First-principles data

r²SCAN with HSE06 band edges predicts that Li on Ca's site in Ca2SiB2O7 (P-421m) (in the growth that favours it most) (remark: further charges may be stable) has a defect formation energy with E$_F$ halfway between the VBM and CBM of -0.28 eV. r²SCAN with HSE06 band edges gives substitutional oxygen on the carbon site in monoclinic B$_4$C (boron carbide) (Cm, #8) (2a position (0.57, 0, 0.92), optimal growth conditions for forming this defect) (remark: further charges may be stable) a defect formation energy with E$_F$ halfway between the VBM and CBM of 2.70 eV. r²SCAN with HSE06 band edges gives substitutional sulfur on the fluorine site in β-yttrium trifluoride (4c site (0.48, 0.25, 0.91), most favorable growth conditions for this defect) (remark: further charges may be stable) a defect formation energy with E$_F$ halfway between the VBM and CBM of 2.79 eV. r²SCAN+rVV10 with HSE06 band edges predicts that interstitial arsenic in orthorhombic InAsS$_3$ (Cmc2$_1$, #36) (in the growth environment that most promotes this defect) (remark: further charges may be stable) has a defect formation energy with E$_F$ halfway between the VBM and CBM of 1.37 eV. r²SCAN+rVV10 with HSE06 band edges gives the sulfur vacancy in orthorhombic MgHg$_2$S$_3$ (Cmc2$_1$, #36) (8b (0.16 0.33 0.88), allowed μ$_i$ giving the lowest defect E$_{form}$) a defect formation energy with E$_F$ halfway between the VBM and CBM of 1.23 eV. r²SCAN with HSE06 band edges predicts that substitutional magnesium on the lithium site in monoclinic Li$_2$Ti$_6$O$_{13}$ (lithium hexatitanate) (C2/m, #12) (in the growth environment that most promotes this defect) (remark: further charges may be stable) has a defect formation energy with E$_F$ halfway between the VBM and CBM of -0.76 eV. r²SCAN with HSE06 band edges predicts that the oxygen vacancy in hexagonal BiTa$_7$O$_{19}$ (P$\bar{6}$c2, #188) (4h position, fractional coordinates 1/3, 2/3, 0.17, in the growth environment where the defect forms most easily) (remark: further charges may be stable) has a defect formation energy with E$_F$ halfway between the VBM and CBM of 0.07 eV. r²SCAN+rVV10 with HSE06 band edges gives substitutional oxygen on the tellurium site in tetragonal BaTe$_3$ (barium tritelluride) (P$\bar{4}$2$_1$m, #113) (4e (0.2, 0.7, 0.5), under optimal growth conditions for forming this defect) (remark: further charges may be stable) a defect formation energy with E$_F$ halfway between the VBM and CBM of 1.45 eV.